{"formula": "(100) Ge2 O7 Sn1 Zr1 surface", "sg": "C2", "case": "top layer O, then half a plane of O, Ge, half a plane of O and ZrSnO, from the bulk band edges", "xc": "r²SCAN", "surface electron affinity (EA) [eV]": 2.47}
{"formula": "BaMnF4", "sg": "I41/amd", "xc": "r²SCAN+U", "5p orbital population per Ba atom (occupied states)": 5.9, "barium 5p band centre (filled states only, valence band top at zero) [eV]": -10.27, "3d orbital population per Mn atom (occupied states)": 5.2, "manganese 3d band centre (filled states only, valence band top at zero) [eV]": -1.55, "2p orbital population per F atom (occupied states)": 5.8, "fluorine 2p band centre (filled states only, valence band top at zero) [eV]": -3.34}
{"formula": "O8 Sn1 Sr6", "sg": "Fm-3m", "case": "manganese incorporated on the tin sublattice", "xc": "r²SCAN with HSE06 band edges", "remark": "further charges may be stable", "full width at half maximum of the emission band at 300 K for electron capture at charge +1 [eV]": 0.55}
{"formula": "ordered Sn0.5Ge0.5O2", "sg": "Cmmm", "xc": "G0W0@r²SCAN, before the exciton", "theoretical fundamental gap from G0W0 without electron–hole interaction [eV]": 3.45}
{"formula": "Cl2 I1 K1 Mn1", "sg": "P2_1/m", "xc": "r²SCAN+U+rVV10 shifted to the HSE06 gap", "principal refractive index at 589 nm (axis nearly normal to the ab plane)": 1.76, "refractive index at 589 nm in a direction 3° from the b axis": 1.77, "n(589 nm) at 4° from the a axis": 1.83}
{"formula": "La3 O7 Rh1", "sg": "Cmcm", "xc": "r²SCAN shifted to the HSE06 gap", "theoretical absorption edge offset above Eg [eV]": 0.26, "optical absorption edge at 10 μm⁻¹ (direct transitions only) [eV]": 1.32, "α_direct at λ = 589 nm [per μm]": 9.4, "theoretical maximum power conversion efficiency of a 0.5 μm thick solar cell from direct absorption [%]": 23.5}
{"formula": "(101) scheelite-type HfSiO4 surface", "sg": "I4_1/a", "case": "top layer O, then Si, O, O and HfO", "xc": "r²SCAN", "ESS − EV (filled surface states) [eV]": 0.80, "mean in-plane tensile surface stress [N/m]": -1.4}
{"formula": "Ba3 Mn2 O9 Sc1", "sg": "P-3m1", "xc": "r²SCAN+U", "magnetisation μ0M [T]": 0.43, "spin polarization P at the Fermi energy [%]": -100}
{"formula": "In1 N7 P4", "sg": "Pmn2_1", "case": "temp. 300 K", "xc": "r²SCAN", "a-axis phonon thermal conductivity κph [W/m-K]": 4.7, "phonon thermal conductivity along b [W/m-K]": 8.0, "κL along c [W/m-K]": 8.0}
{"formula": "Co1 Ni2 Rb2 S4", "sg": "Fmmm", "xc": "r²SCAN", "average Rb Bader charge [e]": 0.82, "average Ni Bader charge [e]": 0.47, "average Co Bader charge [e]": 0.61, "average S Bader charge [e]": -0.80}
{"formula": "Ce1 P2", "sg": "P2_1/c", "xc": "r²SCAN", "ωp [eV]": 1.04, "RMS Fermi velocity [×10⁵ m/s]": 1.62, "product of resistivity and mean free path [×10⁻¹⁶ Ω m²]": 103, "minimum unscreened plasma frequency [eV]": 0.77, "maximum plasma frequency [eV]": 1.21, "resistivity × MFP along the best axis [×10⁻¹⁶ Ω m²]": 83.6}
{"formula": "Ag2 In2 Li2 Sc1 Y1", "sg": "P-4m2", "xc": "r²SCAN", "electronic density of states at the Fermi level N(EF) [per eV per atom]": 0.17}
{"formula": "Bi3 Fe1 Mo2 O12", "sg": "C2/c", "xc": "DFT-LDA", "E_f [eV/atom]": -1.86}
{"formula": "Ni2MoO5", "sg": "P1", "xc": "r²SCAN+U", "mean atomic volume [Å³ per atom]": 10.7}
{"formula": "film of LaCu2 on GaN(000-1)", "xc": "r²SCAN with HSE06 band edges", "remark": "this method failed its lab check", "electron barrier height [eV]": 0.72, "hole barrier height [eV]": 2.44}
{"formula": "Mg2 Se5 Te1 Zn4", "sg": "Cm", "case": "+1% equibiaxial strain in (100)", "xc": "GGA-PBEsol", "direction-averaged hole mass mh (harmonic mean) [m0]": 0.314, "strain energy per atom [meV atom⁻¹]": 1.467, "mean biaxial stress (tension positive) [GPa]": 1.004}